formula & symmetry & functional & total magnetic moment per formula unit [μB] \\
\hline
CsCu2O(OH) & Cm & r2SCAN+rVV10 & 0.00 \\